Computed values

* Pb4GeTe5 (space group R-3m, rhombohedral): r²SCAN unit cell volume (hexagonal axes, Z = 3) 994.9 Å³
* In2Ga2AsSbP2 (space group Pm): r2SCAN+SOC unit cell volume 204.8 Å³, number of formula units Z 1